| crystal | symmetry | theory | result |
|---|---|---|---|
| Ti6NiIn2 | P-62m | r2SCAN | cell volume V 159.7 Å³; number of formula units Z 1 |
| KCuPO4·H2O | #14 | r2SCAN+U | cell volume V (40 atoms) 476.8 Å³; volume per atom 11.92 Å³ |